Simulation summary

| Crystal | Symmetry | Theory | Absorption of a small sphere in water (400 to 700 nm) [μm²/μm³] | Absorption of a small sphere in water (700 to 1350 nm) [μm²/μm³] |
|---|---|---|---|---|
| La3PTe2 | C2/c | r²SCAN+rVV10 | 8.4 | 23 |